DFT results

compound; space group; method; E(lowest non-altermagnetic order) − E(lowest altermagnetic order) [meV per magnetic atom]; mean altermagnetic band splitting [eV]; maximum altermagnetic splitting ΔE_max [eV]; degree of spin polarisation of a current flowing in the best direction [%]
NiV₃Sb₄; Cmcm, orthorhombic; r2SCAN; 164.1; 0.032; 0.43; 8